Computed values

| crystal | symmetry | method | result |
|---|---|---|---|
| TaFeCoAl | F$\bar{4}$3m, cubic | r2SCAN | CIE 1976 lightness 75; color coordinate a* 0.00; CIELAB b* (+ yellow, − blue) -5; C* (CIELAB color) 5 |
| SmRh | Pm-3m | r2SCAN | CIE 1976 lightness 72; color coordinate a* 6; CIELAB b* (+ yellow, − blue) 4; C* (CIELAB color) 7 |
| TiTa$_{2}$Rh | P4mm, tetragonal | r2SCAN | CIE 1976 lightness 80; color coordinate a* 3; CIELAB b* (+ yellow, − blue) 9; C* (CIELAB color) 10 |
| Cr3AsN | I4/mcm | r2SCAN | CIE 1976 lightness 75 |
| La$_{3}$Zn$_{9}$Ga$_{2}$ | Immm, orthorhombic | r2SCAN | CIE 1976 lightness 84; color coordinate a* 0.00; CIELAB b* (+ yellow, − blue) 0.00; C* (CIELAB color) 0.00 |
| AgZn$_{8}$Ga$_{2}$ | C2/m, monoclinic | r2SCAN | CIE 1976 lightness 92; color coordinate a* 0.00; CIELAB b* (+ yellow, − blue) -1; C* (CIELAB color) 1 |
| ScMgSn$_{4}$ | I4/mcm, tetragonal | r2SCAN | CIE 1976 lightness 81; color coordinate a* 3; CIELAB b* (+ yellow, − blue) 1; C* (CIELAB color) 3 |
| In2HfS3 | P21/m | r2SCAN+rVV10 | CIE 1976 lightness 70; color coordinate a* -1; CIELAB b* (+ yellow, − blue) 2; C* (CIELAB color) 3 |
| CsCl-type LuHg | Pm$\bar{3}$m, cubic | r2SCAN | CIE 1976 lightness 77; color coordinate a* 1; CIELAB b* (+ yellow, − blue) -3; C* (CIELAB color) 3 |
| Ca$_{2}$NbIr$_{4}$Ge$_{3}$ | P$\bar{4}$m2, tetragonal | r2SCAN | CIE 1976 lightness 74; color coordinate a* 5; CIELAB b* (+ yellow, − blue) 2; C* (CIELAB color) 5 |
| Sc$_{2}$AgGa$_{3}$ | P3m1, trigonal | r2SCAN | CIE 1976 lightness 79; color coordinate a* -2; CIELAB b* (+ yellow, − blue) 4; C* (CIELAB color) 5 |
| HfRh$_{4}$Zn$_{2}$In | P4/mmm, tetragonal | r2SCAN | CIE 1976 lightness 77; color coordinate a* 0.00; CIELAB b* (+ yellow, − blue) 0.00; C* (CIELAB color) 0.00 |
| Sr$_{2}$GaSn | Amm2, orthorhombic | r2SCAN | CIE 1976 lightness 72; color coordinate a* 0.00; CIELAB b* (+ yellow, − blue) -2; C* (CIELAB color) 2 |
| NpSi$_{3}$ | Pm$\bar{3}$m, cubic | r2SCAN | CIE 1976 lightness 86; color coordinate a* 0.00; CIELAB b* (+ yellow, − blue) 9; C* (CIELAB color) 9 |
| Bi2Nb3Se6 | P63/mcm | r2SCAN+rVV10 | CIE 1976 lightness 68; color coordinate a* 0.00; CIELAB b* (+ yellow, − blue) -1; C* (CIELAB color) 1 |
| Sr2PdPtAl4 | Amm2 | r2SCAN | CIE 1976 lightness 75; color coordinate a* 7; CIELAB b* (+ yellow, − blue) 9; C* (CIELAB color) 11 |